Calculated properties

Compound	Space group	Functional	Remark	Result
LiInGeO4	Pnma	r2SCAN	-	C$_V$ at 50 K 18.2 J/(mol K); C$_V$ at 100 K 53.9 J/(mol K); C$_V$ at 200 K 104.3 J/(mol K); C$_V$ at 298 K 131.6 J/(mol K); C$_V$ at 600 K 160.3 J/(mol K); C$_V$ at 1000 K 169.4 J/(mol K)
MnFe$_2$Ni	I4/mmm, No. 139	PBEsol+DMFT	-	electronic specific heat coefficient C$_{el}$/T 60.92 mJ/(mol K²)
Pd$_{12}$PtSb$_3$	P4/mmm, No. 123	r2SCAN	-	E above hull 34 meV/atom; cohesive energy 4.21 eV atom⁻¹; DOS at the Fermi level 0.30 per eV per atom; bare linear specific-heat coefficient γ$_b$ 11.4 mJ/(mol K²); ρ 11.97 g/cm³; formation energy with SOC -0.296 eV atom⁻¹
Ti2PdPtCu2Ga2	P-4m2	r2SCAN	-	E above hull 39 meV/atom; cohesive energy 4.63 eV atom⁻¹; DOS at the Fermi level 0.40 per eV per atom; bare linear specific-heat coefficient γ$_b$ 7.60 mJ/(mol K²); ρ 9.68 g/cm³; formation energy with SOC -0.551 eV atom⁻¹
Ni3In7	-	r2SCAN	-	relative formation volume -10.2 %; formation enthalpy -176 kJ/mol; energy above competing phases -15 kJ/mol
Ir$_2$AgZn$_9$	P4/mmm, No. 123	r2SCAN	-	E above hull 51 meV/atom; cohesive energy 2.70 eV atom⁻¹; DOS at the Fermi level 0.27 per eV per atom; bare linear specific-heat coefficient γ$_b$ 7.6 mJ/(mol K²); ρ 10.69 g/cm³; formation energy with SOC -0.162 eV atom⁻¹
SrMg$_4$Sn$_2$	P4$_2$/mnm, No. 136	r2SCAN	-	E above hull 17 meV/atom; cohesive energy 2.55 eV atom⁻¹; DOS at the Fermi level 0.38 per eV per atom; bare linear specific-heat coefficient γ$_b$ 6.30 mJ/(mol K²); ρ 3.81 g/cm³; formation energy with SOC -0.382 eV atom⁻¹
La2MnGaO6	P21/c	r2SCAN+U	-	S$_{vib}$(50 K) 14 J/(mol K); S$_{vib}$(100 K) 55 J/(mol K); S$_{vib}$(200 K) 143 J/(mol K); S$_{vib}$(298 K) 217 J/(mol K); S$_{vib}$(600 K) 372 J/(mol K); S$_{vib}$(1000 K) 495 J/(mol K)
Sc$_6$Ni$_7$Al$_{16}$	Fm-3m, No. 225	r2SCAN	-	C$_V$ at 50 K 90 J/(mol K); C$_V$ at 100 K 319 J/(mol K); C$_V$ at 200 K 560 J/(mol K); C$_V$ at 298 K 641 J/(mol K); C$_V$ at 600 K 702 J/(mol K); C$_V$ at 1000 K 716 J/(mol K)
Ba$_2$CuO$_3$	Immm, No. 71	PBEsol+DMFT	-	electronic specific heat coefficient C$_{el}$/T 1.974 mJ/(mol K²)
Ba$_2$SrPt	Pnna, No. 52	r2SCAN	-	E above hull 0.0 meV/atom; cohesive energy 3.47 eV atom⁻¹; DOS at the Fermi level 0.42 per eV per atom; bare linear specific-heat coefficient γ$_b$ 3.96 mJ/(mol K²); ρ 4.77 g/cm³; formation energy with SOC -0.548 eV atom⁻¹
a-Hf$_{0.54}$Ta$_{0.25}$La$_{0.21}$O$_{2.02}$	-	r2SCAN+rVV10	a learned potential made the glass	vibrational entropy (300 K) 2.57 k_B per atom; phonon zero-point energy 65.7 meV/atom